Calculated properties

Compound  Space group  System  observed  Method  Remark  Result
Ca2U2O7  #227  -  -  r²SCAN  -  calculated Eg 1.4 eV
BaRh2B2  #70  -  -  r²SCAN  -  C11 179 GPa; C12 107 GPa; C13 108 GPa; C22 255 GPa; C23 79.2 GPa; C33 213 GPa
RbAu4Sb12  #204  -  -  r2SCAN+rVV10  -  cell volume per atom 28 Å³/atom
Ba2PuNbO6  #12  -  -  r²SCAN  -  magnetisation μ0M 0.37 T
MgPtPdSn  #216  -  -  LDA  -  cell volume per atom 16 Å³/atom
Y8Te4Se3S  R-3m  -  -  r2SCAN+rVV10  -  resistivity × MFP, worst axis 90.3 ×10⁻¹⁶ Ω m²
Sb6S4Te5  -  2D slab  -  rev-vdW-DF2  doubtful  EA 4.5 eV
wurtzite aluminium nitride  #186  +1% uniaxial strain along [0001], other dimensions held  -  PBEsol  -  lowest zone-center optical phonon frequency (negative if imaginary) 232.9 cm-1
BaRh2Sn  #166  +1.5% uniaxial strain along [0001]  -  HSE06  without LO-TO splitting  highest Γ-point phonon frequency 208 cm-1
Ba2SrNSb  #123  on the lattice of Ba2SrNBi  -  PET-MAD-S 1.6+D3(BJ) (machine-learned potential)  -  lowest zone-center optical phonon frequency (negative if imaginary) 34.43 cm-1
Ca2Pd2Bi  C2/c  (100) surface, 14.6 Å film  -  r²SCAN  -  density of states N(E) averaged over approximately EF ± 0.2 eV 0.274 states/eV per atom
HfRh3B  #221  (1 1 0) slab, a half-occupied layer of Rh termination above HfRhB  -  r²SCAN  -  work function 4.0 eV
BaLaAuTe3  Cmcm  holes  -  HSE06 with spin–orbit coupling  -  largest ratio of power factor to scattering time at 300 K with a thermopower of at least 100 μV/K in magnitude 3.0 ×10¹⁰ W/(m K² s)
HP-LaPtSn  -  -  -  PBEsol with spin–orbit coupling  -  electron-phonon coupling parameter λep 0.17; partial λ of the lowest three phonon branches relative to λ_tot 25 %; critical temperature for superconductivity 0.00 K; anisotropic Tc 0.00 K; γ (with electron-phonon mass enhancement) 2.2 mJ/(K² mol of formula units); DOS at EF summed over both spin channels 0.27 per eV per atom
wurtzite CdS  P63mc  -  bulk modulus = 61.5 GPa  r2SCAN+rVV10  -  incompressibility 63 GPa
ScHfN  P-6m2  -  -  r²SCAN  -  electrical resistivity at 300 K 35 μΩ·cm
PtPd5  #12  -  -  r2SCAN-L  -  cell volume per atom 15 Å³/atom
TlP4N7  #31  -  -  r²SCAN  -  band gap Eg neglecting spin-orbit coupling (r2SCAN) 4.04 eV
Cu2Te3  C2/m  -  -  r2SCAN+rVV10  -  Cu 3d partial density of states at the Fermi level per eV per Cu atom 0.16; Te 5s partial density of states at the Fermi level per eV per Te atom 0.017; Te 5p partial density of states at the Fermi level per eV per Te atom 0.46
Ba2(ClO2)4·7H2O  #15  -  -  r2SCAN+rVV10  -  hole eff. mass (c direction) 2.4 mₑ; effective mass of holes in the b direction 3.2 mₑ
film of HfSiO4(110) (I41/amd) on AlGaN2(100) (Pmc21) [wurtzite (11-20)]  -  -  -  r2SCAN+rVV10  -  separation work 1.11 J/m2; smallest cross-interface atomic separation 1.73 Å; interface dipole barrier 0.378 eV
Zn3Ga  #221  -  -  r²SCAN  -  mean Bader effective charge QB of Zn 0.04 e; mean Bader effective charge QB of Ga -0.12 e
film of AgGaTe2(103) (I-42d) on BaO(100) (Fm-3m)  -  -  -  r2SCAN+rVV10  -  separation work 0.493 J/m2; smallest cross-interface atomic separation 2.11 Å; interface dipole barrier 1.74 eV
ZrSnTe  #129  CB electrons  -  HSE06 with spin–orbit coupling  -  Seebeck coefficient (1e+21 cm⁻³ doping, 300 K) -36 μV K⁻¹
Sr4Au9In13  #187  -  -  r²SCAN  -  mean Bader effective charge QB of Sr 1.44 e; mean Bader effective charge QB of Au -1.17 e; mean Bader effective charge QB of In 0.37 e
Mn3Co4Pt  #38  -  -  r²SCAN  -  incompressibility 154 GPa
ordered Mg0.75Hg0.25O  #65  -  -  r²SCAN  -  CBM effective mass 0.27 mₑ
Y3AgSiS7  P63  -  -  r²SCAN  -  highest phonon frequency ω_max 572 cm-1; maximum longitudinal phonon frequency at the Gamma point 572 cm-1; ⟨ωph⟩ 219 cm-1; Debye characteristic temperature from the first moment of the phonon spectrum 419 K; largest frequency gap in the phonon band structure 93 cm-1; energy of zero-point lattice vibrations 40.6 meV/atom
antimony(III) sulfide (Sb2S3)  #14  +0.8% biaxial strain in the (010) plane  -  rVV10  without LO-TO splitting  highest Γ-point phonon frequency 319 cm-1
Tl3Mn2PaS6  #12  -  -  r²SCAN  -  average on-site plus induced spin moment μs per Mn 5 μB
K2SrCr2O8  R-3m  -  -  r²SCAN  -  EFG tensor eigenvalue Vzz for K -2.05 ×10²¹ V/m²; K-site field-gradient asymmetry parameter 0.00; magnitude of e²qQ/h at the K site 2.99 MHz; highest K NQR frequency 1.50 MHz; EFG tensor eigenvalue Vzz for Sr -11.1 ×10²¹ V/m²; Sr-site field-gradient asymmetry parameter 0.00
MgGeSnS3  P3m1  -  -  r²SCAN  -  E_f -0.7 eV/atom